Computed values

PtZn3 in Pm-3m, (111) surface, sites: 1 by RPA, on RPBE's structures (remark: relaxed again to a volume 8% larger than its try's) -> E_ads(O) from the RPA 0.19 eV, ΔE_ads of CO at the RPA level -0.72 eV, E_ads(O) − E_ads(CO) (RPA) 0.91 eV